Simulation summary

At the PBEsol level, beta-MoB2 shows a density of states within about 0.4 eV of the Fermi level of 0.292 states/eV per atom. According to r2SCAN, the neutral point defect v(Rh) (site 1 of 2) in LaSc5Rh4 (P4/mmm, tetragonal) (40-site supercell) has a density of states within about 0.4 eV of the Fermi level of 0.653 states/eV per atom. According to SOGGA11, Nb6PtGe (Pm-3, cubic) has a density of states within about 0.4 eV of the Fermi level of 1.207 states/eV per atom. At the r2SCAN level, the point defect Cu(Mn) in MnCo2Sn (Fm-3m, cubic) (on 1 of 8 sublattice sites) shows a density of states within about 0.4 eV of the Fermi level of 0.525 states/eV per atom, a spin polarisation near the Fermi level of -9.89 %, a net spin moment of the cell of 40.1 μB and a largest spin moment on one atom of 3.521 μB. At the BEEF-vdW level, CaCuO2 (P4/mmm) shows a density of states within about 0.4 eV of the Fermi level of 0.206 states/eV per atom. According to SOGGA, ZrMnPt2 (P4/mmm, tetragonal) has a density of states within about 0.4 eV of the Fermi level of 0.575 states/eV per atom, a spin polarisation near the Fermi level of -79.05 % and a largest spin moment on one atom of 3.069 μB. At the BEEF-vdW level, Ti3Zn6SiGe2 (C2/m, monoclinic) shows a density of states within about 0.4 eV of the Fermi level of 0.410 states/eV per atom and an energy of mixing from TiZn2Si and TiZn2Ge in the P4/mmm structure of 2.088 meV/atom. According to r2SCAN, Y5Nb2O12 (C2/m) (+2% biaxial strain in the (001) plane, other dimensions held) has a density of states within about 0.4 eV of the Fermi level of 0.092 states/eV per atom and a mean in-plane stress, positive in tension of 7.102 GPa. According to GAM, Zr3Co2In3 (P31m, trigonal) has a density of states within about 0.4 eV of the Fermi level of 0.693 states/eV per atom. At the BEEF-vdW level, B19 AuCd (Pmma, orthorhombic) (remark: doubtful: it relaxed to a cell whose proportions differ from the given one's by over 8%) shows a density of states within about 0.4 eV of the Fermi level of 0.280 states/eV per atom and a highest zone-centre vibration of the computed cell of 134.5 cm⁻¹. At the r2SCAN level, paramontroseite VO2 (Pnma, orthorhombic) (-2% isotropic strain within the (001) plane) shows a density of states within about 0.4 eV of the Fermi level of 0.375 states/eV per atom, a spin polarisation near the Fermi level of 99.88 %, a largest spin moment on one atom of 0.902 μB, an energy relative to the unstrained cell of 5.460 meV/atom and a mean in-plane stress, positive in tension of -4.451 GPa. According to AM05, the neutral point defect v(Ba) in Ba2HfMoO6 (Fm-3m, cubic) (40-site supercell) has a density of states within about 0.4 eV of the Fermi level of 0.428 states/eV per atom, a net spin moment of the cell of 0.004 μB and a largest spin moment on one atom of 0.001 μB. At the vdW-DF level, the point defect Rb(Ba) in Ba2SrGa (P4/mmm, tetragonal) (on 1 of 16 sublattice sites) shows a density of states within about 0.4 eV of the Fermi level of 1.048 states/eV per atom. At the HISS level, MoRuAu (Fmm2) shows a density of states within about 0.4 eV of the Fermi level of 0.589 states/eV per atom. At the SCAN level, Ti4InO3 (P63/mmc, hexagonal) (fixed Ti4InN3 cell) shows a density of states within about 0.4 eV of the Fermi level of 0.573 states/eV per atom. According to HSE12s, the neutral point defect v(Co) (4-fold site) in La2Co3PtAs4 (P-4m2, tetragonal) (30-site supercell) has a density of states within about 0.4 eV of the Fermi level of 0.248 states/eV per atom, a spin polarisation near the Fermi level of 5.88 %, a net spin moment of the cell of 2.046 μB and a largest spin moment on one atom of 1.999 μB. At the PBEsol level, ZrRu2Si2 (I4/mmm) shows a density of states within about 0.4 eV of the Fermi level of 0.461 states/eV per atom, a shear modulus (Hill average) of 84.22 GPa, a Young's modulus (Hill average) of 222.0 GPa, an elastic constant C11 of 306.4 GPa, an elastic constant C12 of 150.6 GPa and an elastic constant C13 of 150.6 GPa. At the LDA level, Sc6Zn7 (R-3m, rhombohedral) shows a density of states within about 0.4 eV of the Fermi level of 1.122 states/eV per atom. At the HSE12 level, WP4 (C2/c, monoclinic) shows a density of states within about 0.4 eV of the Fermi level of 0.045 states/eV per atom. At the r2SCAN level, the neutral point defect Si(Co) in CoAlSi (P21/m, monoclinic) (36-site supercell) shows a density of states within about 0.4 eV of the Fermi level of 0.395 states/eV per atom. According to HSE06, Sc4Zn6SiGe (Fmm2) has a density of states within about 0.4 eV of the Fermi level of 0.441 states/eV per atom. According to TM, NbMo3Se6Te2 (P3m1, trigonal) (pressurized to 2 GPa) has a density of states within about 0.4 eV of the Fermi level of 0.289 states/eV per atom. According to r2SCAN, Zr5ScC3 (Cm, monoclinic) has a density of states within about 0.4 eV of the Fermi level of 0.495 states/eV per atom, a highest zone-centre vibration of the computed cell of 572.5 cm⁻¹ and an energy of mixing from Sc2C and Zr2C in the R-3m structure of -7.379 meV/atom. At the HSE12 level, Nb3As2P (Imm2) shows a density of states within about 0.4 eV of the Fermi level of 0.151 states/eV per atom. At the r2SCAN level, Ta5TiCN5 (P3m1) shows a density of states within about 0.4 eV of the Fermi level of 0.411 states/eV per atom. At the HSE12s+SOC level, ScZr2NbC4 (Imma, orthorhombic) shows a density of states within about 0.4 eV of the Fermi level of 0.134 states/eV per atom. According to PBEsol, the point defect Ti(Nb) in ordered Ta0.5Nb0.5 (Fd-3m, cubic) (on 1 of 16 sublattice sites) has a density of states within about 0.4 eV of the Fermi level of 1.390 states/eV per atom. At the r2SCAN level, MgY3C (Pm-3m, cubic) shows a density of states within about 0.4 eV of the Fermi level of 0.912 states/eV per atom. According to LAK, VSi2 (I4/mmm, tetragonal) has a density of states within about 0.4 eV of the Fermi level of 0.381 states/eV per atom. At the BLYP level, the neutral point defect H(i) in YWO4 (C2/c, monoclinic) (24-site supercell) shows a density of states within about 0.4 eV of the Fermi level of 0.314 states/eV per atom. At the rSCAN level, 1T-NbTe2 shows a density of states within about 0.4 eV of the Fermi level of 0.579 states/eV per atom. At the r2SCAN level, a neutral N vacancy (next to 2 Cr and 4 Ti) in Ti4CrCN4 (C2/m) (30-atom cell) (remark: not the ground state) shows a density of states within about 0.4 eV of the Fermi level of 0.371 states/eV per atom, a spin polarisation near the Fermi level of 4.95 %, a net spin moment of the cell of 6.206 μB and a largest spin moment on one atom of 2.510 μB.